Simulation summary

compound & space group & theory & remark & result \\
\hline
Hf$_{2}$CrMn & Fm$\bar{3}$m & DFT-PBEsol & another spin order may be lower & net moment 2.48 μB/formula unit \\
full-Heusler Ni$_{2}$TiIn & - & AM05 & - & total magnetic moment 0.00 μB per formula unit \\